{"formula": "Zn4SbPI2", "sg": "I-4", "case": "gap: G0W0, wavelength: 1550, thickness: 500", "xc": "G₀W₀@r2SCAN", "computed G0W0 band gap to which the spectrum is shifted [eV]": 2.62}